DFT results

compound & theory & volume of the unit cell (Z = 1) [Å³] \\
\hline
cubic NpPd₃ & r²SCAN & 70.21 \\